Simulation summary

Formula & Symmetry & Method & Result \\
\hline
TlSmTe2 & R-3m & r2SCAN+rVV10 & volume of the unit cell (hexagonal axes) 420.7 Å³; number of formula units Z 3 \\
Au3Fe & C2/m, monoclinic & DFT (PBE) & unit cell volume (Z = 2) 133.6 Å³ \\